First-principles data

* tetragonal ThNpF₉ (thorium neptunium fluoride) [P422]: r2SCAN meta-GGA ΔHf -3.90 eV/atom
* cubic Sc₄Ni₃PdSb₄ (scandium nickel palladium antimonide) [P-43m]: GGA-PBEsol ΔHf -0.97 eV/atom
* rhombohedral InBP₂ [R-3m]: MACE-MPA-0 (machine-learned potential) ΔHf 0.40 eV/atom
* hexagonal HfWAlC (hafnium tungsten aluminum carbide) [P-6m2]: GGA-PBEsol ΔHf -0.41 eV/atom